{"formula": "SrTc2Ge2", "sg": "Imma", "xc": "r2SCAN", "conventional cell volume [Å³]": 396.8, "number of atoms in the cell": 20}